compound & space group & system & theory & enthalpy of dissolution per Cu atom [eV] & ΔH_sol(Cu) at saturation [eV] & ΔV_rel(Cu) [Å^3] & ΔH_sol(saturation) − ΔH_sol(elemental reference) [eV] \\
\hline
Mg-Zr compound MgZr₄ & I4/m & Cu as a dilute alloying solute & r²SCAN & 0.18 & 0.57 & -11.0 & 0.38 \\